- Ba2CdTeO6 [No. 225]: PBE total spin moment 0.00 μB per formula unit
- LiMnMoF6 [No. 163]: r2SCAN total spin moment 2.00 μB per formula unit
- In2Nb2O7 [No. 1]: r2SCAN total spin moment 0.00 μB per formula unit
- La4GeSb2 [No. 122]: r2SCAN+rVV10 total spin moment 1.39 μB per formula unit
- KBa3SnSb [Pmc21]: r2SCAN+rVV10 total spin moment 0.00 μB per formula unit
- GaAsP2O8 [No. 5]: r2SCAN total spin moment 0.00 μB per formula unit
- TaPt2Cu [I4/mmm]: r2SCAN total spin moment 0.00 μB per formula unit
- Co2Si3 [No. 194]: r2SCAN total spin moment 0.00 μB per formula unit
- Zr3Ti2Zn [No. 123]: r2SCAN total spin moment 0.00 μB per formula unit
- CdBe4PoTe4 [No. 44]: r2SCAN+rVV10 total spin moment 0.00 μB per formula unit
- MnNi2Ga3 [No. 123]: PBEsol total spin moment 2.00 μB per formula unit
- AgP6I [P-1]: r2SCAN total spin moment 0.00 μB per formula unit
- LaAuOTe [No. 129]: r2SCAN total spin moment 0.00 μB per formula unit
- Sr2TiTa2MoO12 [No. 143]: HSE06 total spin moment 0.00 μB per formula unit
- NaScIrH6 [No. 216]: r2SCAN total spin moment 0.00 μB per formula unit
- NaCaCu2N2 [P-4m2]: r2SCAN (remark: the magnetic order is undecided) total spin moment 1.00 μB per formula unit